compound	symmetry	theory	remark	result
BaSm2PtO5 (barium samarium platinum oxide)	P4/mbm	r²SCAN	-	electronic permittivity 5.17; ionic permittivity 18.1; refractive index 2.27; birefringence 0.085; reflectance below the gap 0.151; electronic polarisability 18.3 Å³ per formula unit
Ba2Mg2B2TeO10	Cmce	HSE	-	electronic permittivity 3.15; refractive index 1.77; birefringence 0.046; reflectance below the gap 0.078; electronic polarisability 20.8 Å³ per formula unit
Ga2AsP	P-4m2	r²SCAN	a coarse k-mesh leaves it low	electronic permittivity 10.0
In4Se3S	P63mc	r2SCAN and r2SCAN+rVV10	-	electronic permittivity 6.93; ionic permittivity 2.46; refractive index 2.63; birefringence 0.092; reflectance below the gap 0.202; electronic polarisability 36.4 Å³ per formula unit
Sb2AsSe2	C2/m	r2SCAN and r2SCAN+rVV10	-	electronic permittivity 18.6; ionic permittivity 33.8; refractive index 4.31; birefringence 0.620; reflectance below the gap 0.389; electronic polarisability 27.1 Å³ per formula unit
Hf2FePdSb2 (hafnium iron palladium antimonide)	I-42d	HSE	-	electronic permittivity 16.2; refractive index 4.03; birefringence 0.003; reflectance below the gap 0.363; electronic polarisability 23.6 Å³ per formula unit
tetragonal holmium digermanate	-	HSE	-	electronic permittivity 3.35; refractive index 1.83; birefringence 0.011; reflectance below the gap 0.086; electronic polarisability 14.9 Å³ per formula unit
TiMnCoGe (titanium manganese cobalt germanide)	F-43m	r²SCAN	-	electronic permittivity 31.5; ionic permittivity 24.9; refractive index 5.61; birefringence 0.000; reflectance below the gap 0.486; electronic polarisability 10.4 Å³ per formula unit